We ran r2SCAN+rVV10 with HSE06 band edges on P6/mmm BaAg5(11-21) on P21/m HfSe3(10-1) (remark: this method failed a lab check: a barrier's change between two metals on one substrate) and found that its n-SBH is 0.828 eV and its p-SBH is -0.00138 eV.

We ran r2SCAN with HSE06 band edges on the point defect Si_Al in Al₄SiO₈ in C2/m, monoclinic (4i, frac. coords. 0.46 0 0.28, growth conditions minimizing the defect's E_form) and found that its formation energy (charge +1, Fermi level at VBM) is -3.41 eV and its formation energy (charge -1, Fermi level at VBM) is 7.22 eV.